First-principles data

When Br1 C3 N1 (P2$_1$/m) is calculated with PET-OMAD-S+D3(BJ) (machine-learned potential), the lowest optical phonon at the zone centre (negative if imaginary) is 40.85 cm⁻¹.
We ran optB88-vdW on CN (Pnnm) (-1% uniaxial strain along [010]) and found that its lowest optical phonon at the zone centre (negative if imaginary) is 287.1 cm⁻¹.
We ran DFT-HSE06 on CsI2 (C2/m) and found that its lowest optical phonon at the zone centre (negative if imaginary) is 11.52 cm⁻¹.
We ran PET-MAD-S 1.6 (machine-learned potential) on strontium platinum germanide (SrPtGe$_3$) (I4mm) and found that its lowest optical phonon at the zone centre (negative if imaginary) is 84.47 cm⁻¹.
When RuRhAl$_4$ intermetallic (Cmmm) is calculated with PET-OMat-S (machine-learned potential), the lowest optical phonon at the zone centre (negative if imaginary) is 112.8 cm⁻¹.
When YPt3B (P4mm) is calculated with PET-OMAD-S (machine-learned potential), the lowest optical phonon at the zone centre (negative if imaginary) is 83.41 cm⁻¹.
We ran DFT-PBEsol on Pt2 Se3 Ta1 Te3 (Cm) and found that its lowest optical phonon at the zone centre (negative if imaginary) is 50.37 cm⁻¹.
When As4 Cd2 Si1 Sn1 (I$\bar{4}$2m) is calculated with DFT (LDA), the lowest optical phonon at the zone centre (negative if imaginary) is 47.26 cm⁻¹.